Calculations on Hf1 In2 O5 (No. 63) with MACE-MPA-0+D3(BJ) (machine-learned potential) yield a volume of the conventional unit cell of 462.7 Å³ and a number of formula units Z of 4.

With PBE, we obtain for tetragonal K2SnCl6 (No. 128) a unit cell volume (Z = 2) of 537.5 Å³ and a volume per atom of 29.86 Å³.

With r2SCAN+rVV10, we obtain for Cl2 Pb1 Te2 Tl1 (No. 99) a cell volume (Z = 1) of 178.8 Å³ and a volume per atom of 29.80 Å³.

Calculations on Br2 Pb1 (No. 164) with LDA yield a cell volume (Z = 1) of 96.28 Å³.